First-principles data

## niobium oxide Nb₂O₅ (space group #11)
r²SCAN+rVV10 results
average on-site force constant of Nb: 559 N/m
average on-site force constant of O: 244 N/m

## AgGaP₂S₆ (space group #5)
r2SCAN results
Kurtz–Perry effective second-harmonic generation coefficient d_KP: 4.28 pm/V
maximum SHG coefficient d for parallel pump and harmonic polarizations: 8.82 pm/V
nonlinear optical Miller delta δ_M: 0.025 pm/V

## C₁₅H₁₁ClO₄ (space group #4)
r²SCAN + spin-orbit coupling results
valence-band spin splitting Δ_v: 0.00 meV
conduction-electron spin splitting: 0.00 meV

## copper arsenide Cu₃As (space group #59)
r2SCAN results
ρ_calc: 8.60 g/cm^3
atomization energy per atom: 3.58 eV atom⁻¹
DOS at E_F: 0.189 per eV per atom
measured: Cu3As (hexagonal): density = 8 g/cm³